Computed values

DFT-r2SCAN run on Co3ZnN [Pm-3m] finished: cell volume (5 atoms) = 51.45 Å³, volume per atom = 10.29 Å³
PET-OMat-S+D3(BJ) (machine-learned potential) run on TiSHBr [R3m, No. 160] finished: cell volume (hexagonal axes) = 181.0 Å³, number of atoms in the cell = 12, volume per atom = 15.08 Å³